DFT results

[r²SCAN] NiIrZrSi2 in #119, on the lattice of ZrCoNiSi2: frequency of the lowest Γ-point optical mode (negative values denote imaginary frequencies) = 153.5 cm-1
[GGA-PBEsol] Bi4Au4Sr in #87: frequency of the lowest Γ-point optical mode (negative values denote imaginary frequencies) = 35.88 cm-1
[PET-OMat-S (machine-learned potential)] RbCsHCl in #160, +0.8% biaxial strain in the (0001) plane: frequency of the lowest Γ-point optical mode (negative values denote imaginary frequencies) = 44.76 cm-1
[PET-OMat-S (machine-learned potential)] half-Heusler CoZrAs, +2.4% biaxial strain in the (001) plane: frequency of the lowest Γ-point optical mode (negative values denote imaginary frequencies) = 187.2 cm-1, average lattice thermal conductivity at 300 K = 15.58 W m-1 K-1, lattice contribution to the thermal conductivity normal to the c axis at 300 K = 14.83 W m-1 K-1, c-axis lattice thermal conductivity at 300 K = 17.08 W m-1 K-1, average lattice thermal conductivity of the isotopically pure crystal at 300 K = 16.07 W m-1 K-1